Calculated properties

- BaAgSi (P63/mmc, hexagonal): HSE06 cell volume (6 atoms) 169.8 Å³, volume per atom 28.31 Å³
- Pd2Ag5 (C2/m, monoclinic): PBEsol cell volume (14 atoms) 223.5 Å³, volume per atom 15.96 Å³
- ordered Zn2Si0.5Ge0.5O4 (I-4, tetragonal): PBEsol cell volume 328.4 Å³, number of atoms in the cell 28
- Ta2VC2 (R-3m): r²SCAN cell volume (hexagonal axes, 15 atoms) 178.2 Å³